Calculated properties

phonons alone in r²SCAN, at 300 K predicts that ScTiCN in P4/mmm (spin-orbit: if heavy) has a phonon-limited electrical resistivity at room temperature of 35.19 μΩ cm and a conduction-electron mean free path at room temperature calculated with r2SCAN plus any correction for spin-orbit interaction of 13.1 nm.

phonons alone in r²SCAN, at 300 K predicts that Sc4BS3 in I4/mmm, #139 (spin-orbit: if heavy) has a phonon-limited electrical resistivity at room temperature of 24.19 μΩ cm and a conduction-electron mean free path at room temperature calculated with r2SCAN plus any correction for spin-orbit interaction of 10.1 nm.